YZrPt₆ (P4/mmm, No. 123) | r2SCAN | cell volume: 133.7 Å³ | number of formula units Z: 1
V₄N₅ (I4/m, No. 87) | PBEsol | cell volume (18 atoms): 159.3 Å³
ordered Hf₀.₅Zr₀.₅O₂ (P2₁, No. 4) | r2SCAN | cell volume (12 atoms): 135.1 Å³
Hf₂VSe₃Te₃ (Cm, No. 8) | rVV10 | cell volume (Z = 2): 490.0 Å³
AlRuIrO₆ (P3̄1c, No. 163) | r2SCAN | cell volume: 175.9 Å³ | number of formula units Z: 2
K₂ReI₃Cl₃ (Fmm2, No. 42) | SevenNet-0 (machine-learned potential) | cell volume (Z = 4): 1294 Å³
ZrNi2 (Fd-3m) | r2SCAN | cell volume (24 atoms): 330.5 Å³
Ba₂Y(CO₃)₂F₃ (Pbcn, No. 60) | r2SCAN | cell volume (Z = 4): 777.8 Å³
TaAs (tantalum monoarsenide) (P6̄2m, No. 189) | HSE06 | cell volume: 118.3 Å³ | number of atoms in the cell: 6
ScZrRu2 (Fm-3m) | SevenNet-0 (machine-learned potential) | cell volume: 274.3 Å³ | number of formula units Z: 4
LiAg₃ (Fm3̄m, No. 225) | PET-OMAD-S (machine-learned potential) | cell volume: 258.0 Å³ | number of formula units Z: 4
ordered RuGe₀.₂₅Si₀.₇₅ (R3, No. 146) | PBE | cell volume (hexagonal axes, 24 atoms): 329.8 Å³